{"compound": "rock-salt indium monotelluride (100)/monoclinic HZO (001) [ferroelectric hafnia (100)]", "method": "r2SCAN+rVV10", "remark": "this method failed a lab check: work of separation", "work of separation [J/m²]": 0.49}
{"compound": "Sn3Pt4ScLa2", "space_group": "#115", "method": "r²SCAN", "states at Fermi level with spin-orbit coupling [per eV per atom]": 0.70}